First-principles data

Task: estimate the r2SCAN meta-GGA result for Ag3 Au3 In1 Pd3 Sn5 in R3.
Answer: unit cell volume (hexagonal axes, Z = 3) 923.2 Å³

Q: What does r2SCAN meta-GGA give for Cr5 Ni3 in Cmmm?
A: The volume of the unit cell (16 atoms) is 175.0 Å³ and the volume per atom is 10.94 Å³.

Q: What does SevenNet-l3i5 (machine-learned potential) give for Ca1 Co2 Sb1 Si1 in Fmm2?
A: The unit cell volume is 343.3 Å³, the number of atoms in the cell is 20 and the volume per atom is 17.17 Å³.

Q: What does SCAN give for Hf3 O8 Ti1 in P2/m?
A: The cell volume V is 141.5 Å³ and the number of atoms in the cell is 12.

Q: What does HSEsol give for Zr6InGa2N3 in C2/m?
A: The unit-cell volume is 386.0 Å³, the number of atoms in the cell is 24 and the volume per atom is 16.08 Å³.

Q: What does DFT (PBE) give for simple cubic Sb?
A: The unit-cell volume (1 atom) is 29.87 Å³ and the volume per atom is 29.87 Å³.

Q: What does DFT (PBEsol) give for Ag1 As6 Cu1 Si4 in Cm?
A: The unit-cell volume (24 atoms) is 509.3 Å³.

Task: estimate the r2SCAN+U result for Fe1 H2 O4 V1 in Fdd2.
Answer: cell volume V (Z = 8) 528.0 Å³